{"compound": "tetragonal CaYH4", "space_group": "P4/mmm, no. 123", "method": "isotropic Eliashberg theory in PBEsol", "superconducting temperature by isotropic Eliashberg theory [K]": 0.0}
{"compound": "trigonal CaTi2N3", "space_group": "P-3m1, no. 164", "method": "isotropic Eliashberg theory in PBEsol", "superconducting temperature by isotropic Eliashberg theory [K]": 7.2}
{"compound": "cubic LiRuGa2", "space_group": "Fm-3m, no. 225", "method": "isotropic Eliashberg theory in PBEsol", "superconducting temperature by isotropic Eliashberg theory [K]": 2.8}
{"compound": "hexagonal ScBC", "space_group": "P-6m2, no. 187", "method": "isotropic Eliashberg theory in PBEsol", "superconducting temperature by isotropic Eliashberg theory [K]": 0.0}
{"compound": "LaIr2B2", "space_group": "I4/mmm", "method": "isotropic Eliashberg theory in PBEsol", "superconducting temperature by isotropic Eliashberg theory [K]": 0.0}
{"compound": "hexagonal ordered Ba0.75Sr0.25", "space_group": "P63/mmc, no. 194", "method": "isotropic Eliashberg theory in PBEsol", "superconducting temperature by isotropic Eliashberg theory [K]": 0.2}
{"compound": "delta′-niobium(III) nitride", "space_group": "P63/mmc, no. 194", "method": "isotropic Eliashberg theory in PBEsol", "superconducting temperature by isotropic Eliashberg theory [K]": 0.0, "measured": "NbN (δ, cubic, Fm-3m): superconducting temperature 16 K (approximate value)"}
{"compound": "rock-salt LuSe", "space_group": "Fm-3m", "method": "isotropic Eliashberg theory in PBEsol", "superconducting temperature by isotropic Eliashberg theory [K]": 4.7}
{"compound": "SrAl2Si2", "space_group": "I4/mmm", "method": "isotropic Eliashberg theory in r²SCAN", "superconducting temperature by isotropic Eliashberg theory [K]": 0.0, "measured": "SrAl2Si2 (122 type): superconducting temperature 4.6 K (synthesized at high pressure)"}
{"compound": "antiperovskite Ti3InC", "space_group": "Pm-3m", "method": "isotropic Eliashberg theory in PBEsol", "superconducting temperature by isotropic Eliashberg theory [K]": 0.0}
{"compound": "hexagonal ThAgTl", "space_group": "P63mc, no. 186", "method": "isotropic Eliashberg theory in PBEsol", "superconducting temperature by isotropic Eliashberg theory [K]": 0.0}
{"compound": "hexagonal SrAuSb", "space_group": "P-6m2, no. 187", "method": "isotropic Eliashberg theory in PBEsol", "superconducting temperature by isotropic Eliashberg theory [K]": 0.0}
{"compound": "rhombohedral scandium monoboride", "space_group": "R-3m, no. 166", "method": "isotropic Eliashberg theory in PBEsol", "superconducting temperature by isotropic Eliashberg theory [K]": 0.0}
{"compound": "tetragonal CaPdH", "space_group": "P4/mmm, no. 123", "method": "isotropic Eliashberg theory in PBEsol", "superconducting temperature by isotropic Eliashberg theory [K]": 0.0}
{"compound": "hexagonal Zr6PdSb2", "space_group": "P-62m, no. 189", "method": "isotropic Eliashberg theory in PBEsol", "superconducting temperature by isotropic Eliashberg theory [K]": 0.2}
{"compound": "hexagonal LaAg3Al2", "space_group": "P6/mmm, no. 191", "method": "isotropic Eliashberg theory in PBEsol", "superconducting temperature by isotropic Eliashberg theory [K]": 1.6}